Calculated properties

PBEsol run on CrMn2Co (P4/mmm, no. 123) (remark: doubtful) finished: net magnetic moment μ = 1.20 μ_B/atom
HSE06 run on FeInO4 (I41md) finished: net magnetic moment μ = 0.00 μ_B/atom
LDA run on MnFeHfGa2 (I-4m2, no. 119) finished: net magnetic moment μ = 0.75 μ_B/atom
r2SCAN run on Y6RhPd2 (P21/c, no. 14) finished: net magnetic moment μ = 0.00 μ_B/atom
r2SCAN-L run on CrAl (Pm-3m) finished: net magnetic moment μ = 0.00 μ_B/atom
r2SCAN+rVV10 run on CCl2F2 (Fdd2, no. 43) finished: net magnetic moment μ = 0.00 μ_B/atom
r2SCAN+rVV10 run on C8H6Cl2CuN2 (C2/m, no. 12) finished: net magnetic moment μ = 0.00 μ_B/atom
mBEEF run on EuZnGa2 (Cmcm, no. 63) finished: net magnetic moment μ = 1.80 μ_B/atom
r2SCAN run on ScZr3In (Cmcm) finished: net magnetic moment μ = 0.10 μ_B/atom
LDA run on CoNi2Zn (P4/mmm, no. 123) finished: net magnetic moment μ = 0.58 μ_B/atom
r2SCAN+U+rVV10 run on RbKCoCl4 (P21/m, no. 11) finished: net magnetic moment μ = 0.00 μ_B/atom
r2SCAN run on ZnTi3N2 (P63/mmc, no. 194) finished: net magnetic moment μ = 0.00 μ_B/atom
PBEsol run on Eu2MgZnAl6 (C222, no. 21), +3% (100) biaxial strain finished: net magnetic moment μ = 1.40 μ_B/atom
LDA run on USb2 (Pnma, no. 62) finished: net magnetic moment μ = 0.70 μ_B/atom
r2SCAN run on CoRu5Ga6 (Immm, no. 71) finished: net magnetic moment μ = 0.00 μ_B/atom
r2SCAN run on PuO3 (C2/c, no. 15) finished: net magnetic moment μ = 0.50 μ_B/atom
r2SCAN run on GdPdAl (Pnma, no. 62) finished: net magnetic moment μ = 0.00 μ_B/atom
r2SCAN+rVV10 run on Cu2Mg2Hg3CdGa2Te10 (C2, no. 5) finished: net magnetic moment μ = 0.00 μ_B/atom
r2SCAN+rVV10 run on Ca2TeBr2 (P-3m1) finished: net magnetic moment μ = 0.00 μ_B/atom
rev-vdW-DF2 run on MnCoAs3 (Cmmm, no. 65) finished: net magnetic moment μ = 0.58 μ_B/atom
r2SCAN+U run on Pb3FeF9·H2O (P-1) finished: net magnetic moment μ = 0.00 μ_B/atom
r2SCAN+U run on Ba3Cu2O5 (Immm, no. 71) finished: net magnetic moment μ = 0.00 μ_B/atom
r2SCAN run on TiSi2N4 (P63mc, no. 186) finished: net magnetic moment μ = 0.00 μ_B/atom
r2SCAN run on MnFe2Sn3 (Cmmm, no. 65) finished: net magnetic moment μ = 1.26 μ_B/atom
r2SCAN+rVV10 run on NaAgSb2 (P21/m, no. 11) finished: net magnetic moment μ = 0.00 μ_B/atom
PBEsol run on VMn2Ge (P4/mmm), +2.4% biaxial strain in the (100) plane finished: net magnetic moment μ = 0.24 μ_B/atom
AM05 run on Sc6Ru4FeCo (Pmmm, no. 47), 1/1 SL finished: net magnetic moment μ = 0.14 μ_B/atom
r2SCAN run on Al7BN8 (Cm, no. 8) finished: net magnetic moment μ = 0.00 μ_B/atom
r2SCAN run on TiMnFe4 (F-43m) (remark: doubtful) finished: net magnetic moment μ = 1.90 μ_B/atom
r2SCAN run on Y2GeRuO8 (C2, no. 5) finished: net magnetic moment μ = 0.00 μ_B/atom
r2SCAN+rVV10 run on Sc2TiO5 (Pmmn) finished: net magnetic moment μ = 0.00 μ_B/atom
r2SCAN+rVV10 run on YBiSnO6 (P42nm, no. 102) finished: net magnetic moment μ = 0.00 μ_B/atom